DFT results

- Cs3PdBr5 (P4/mbm), (1 0 0) facet: r2SCAN+rVV10 E_surf 0.19 J/m2
- PbIn16Ge7Te32 (I-4), (1 1 2) facet: DFT (r2SCAN) (remark: may be polar) E_surf 0.26 J/m2
- Fe3Ni4Ga (I4/mmm), (1 1 2) facet: DFT (r2SCAN) E_surf 2.25 J/m2
- Dy2Fe14Al3 (R-3m), (21-31) facet: DFT (r2SCAN) E_surf 1.95 J/m2
- HgBeTe2 (I-42d), (1 1 0) facet: r2SCAN+rVV10 E_surf 0.35 J/m2
- Sr2GeI2 (C2/m), (001) surface: DFT (r2SCAN) E_surf 0.25 J/m2
- Ga4Sb3As (P-43m), (2 1 0) facet, terminated by half a plane of SbAs, with Ga beneath: r2SCAN+rVV10 E_surf 0.89 J/m2
- SrMgAsF (P4/nmm), (1 0 1) facet, As-terminated, with MgF beneath: DFT (r2SCAN) E_surf 0.79 J/m2
- LiYCuAl (F-43m), (100) surface: DFT (r2SCAN) E_surf 1.35 J/m2
- BeGeAs2 (I-42d), (100) surface: r2SCAN+rVV10 E_surf 1.13 J/m2
- Sn4SbSe7 (Cm), (0 0 1) facet: r2SCAN+rVV10 E_surf 0.22 J/m2
- Mg2Si (Fm-3m), (311) surface, 17.2 Å film: hybrid DFT (HSE06) (remark: doubtful: it includes the strain energy of another functional's geometry) E_surf 1.26 J/m2
- LiGe3SbTe5 (R3m), (0001) facet: r2SCAN+rVV10 E_surf 0.40 J/m2
- Sc6As5Te (C2/m), (131) surface: r2SCAN+rVV10 E_surf 0.82 J/m2
- InSbSe (R-3m), (0001) facet: r2SCAN+rVV10 (remark: perhaps lowered by a distortion) E_surf 0.17 J/m2
- Ga2O2NCl5 (P-1), (302) surface: r2SCAN+rVV10 E_surf 0.11 J/m2
- Mn6Co5Ga (Cmmm), (0 1 0) facet: DFT (r2SCAN) E_surf 2.02 J/m2
- RaSbO2Cl (Cmcm), (130) surface: r2SCAN+rVV10 E_surf 0.45 J/m2
- LaPtGe3 (P2/m), (110) surface, 12.0 Å film: OFR2 (remark: doubtful: it includes the strain energy of another functional's geometry) E_surf 0.94 J/m2
- HfTa2P (Cmcm), (130) surface, ending in P over Hf: DFT (r2SCAN) E_surf 2.42 J/m2
- cubic barium fluoride, (1 1 1) facet, F-terminated, with Ba beneath: DFT (r2SCAN) E_surf 0.35 J/m2 [experiment: surface energy = 0.28 J/m² (single crystal, (111) face, low temperature, cleavage)]
- RuIr (P-6m2), (0001) facet: DFT (r2SCAN) E_surf 2.70 J/m2
- Mg3Pt5B (Pmc21), (021) surface: DFT (r2SCAN) E_surf 1.61 J/m2
- Ca9In4 (I4/m), (1 0 1) facet, 9.8 Å slab: hybrid DFT (HSE06) (remark: doubtful: it includes the strain energy of another functional's geometry) E_surf 0.59 J/m2